Calculated properties

[DFT (r2SCAN)] Gd₃NiAlS₇ (P6₃): first-neighbor distance r(Al–S) = 2.23 Å, first-neighbor distance r(Ni–S) = 2.43 Å, first-neighbor distance r(Gd–S) = 2.78 Å
[r²SCAN+rVV10] Cs4PtP2 (R-3m): first-neighbor distance r(Pt–P) = 2.24 Å, first-neighbor distance r(Cs–P) = 3.56 Å, first-neighbor distance r(Cs–Pt) = 3.64 Å
[DFT (r2SCAN)] Mg11Cu4Zn9 (Cmmm): first-neighbor distance r(Mg–Cu) = 2.59 Å, first-neighbor distance r(Cu–Zn) = 2.65 Å, first-neighbor distance r(Mg–Zn) = 2.82 Å
[DFT (r2SCAN)] Rb₃Dy₂TmO₆ (C2/m): first-neighbor distance r(Tm–O) = 2.27 Å, first-neighbor distance r(Dy–O) = 2.31 Å, first-neighbor distance r(Rb–O) = 2.90 Å
[DFT (r2SCAN)] Pt₂B (Fm3̄m): first-neighbor distance r(Pt–B) = 2.33 Å
[DFT (r2SCAN)] Hf₅CuPb₃ (P6₃/mcm): first-neighbor distance r(Hf–Cu) = 2.65 Å, dNN(Hf–Hf) = 2.93 Å, first-neighbor distance r(Hf–Pb) = 2.96 Å
[r²SCAN+rVV10] Ba2CeMg2Bi4 (C2/m): first-neighbor distance r(Mg–Bi) = 2.91 Å, first-neighbor distance r(Ce–Bi) = 3.28 Å, first-neighbor distance r(Ba–Bi) = 3.56 Å
[DFT (r2SCAN)] Ag₃SiI₂F₆ (C2/m): first-neighbor distance r(Si–F) = 1.70 Å, first-neighbor distance r(Ag–F) = 2.58 Å, first-neighbor distance r(Ag–I) = 2.68 Å
[DFT (r2SCAN)] Ba₇Au₂In₂ (Cmmm): dNN(In–In) = 2.87 Å, first-neighbor distance r(Ba–Au) = 3.21 Å
[r²SCAN+U] Ce4IrBr5 (C2/m): first-neighbor distance r(Ce–Ir) = 2.69 Å, first-neighbor distance r(Ce–Br) = 3.04 Å
[DFT (r2SCAN)] Ti₆IrAs₂ (P6̄2m): first-neighbor distance r(Ti–Ir) = 2.50 Å, first-neighbor distance r(Ti–As) = 2.64 Å
[r²SCAN+rVV10] Rb₄LaY₃Te₈ (R3̄m): first-neighbor distance r(Y–Te) = 3.11 Å, first-neighbor distance r(La–Te) = 3.21 Å, first-neighbor distance r(Rb–Te) = 3.56 Å